DFT results

[r2SCAN+rVV10] RbSbCl4 in P21/c: Bader volume averaged over Rb sites = 27.4 Å³, Bader volume averaged over Sb sites = 22.8 Å³, Bader volume averaged over Cl sites = 31.3 Å³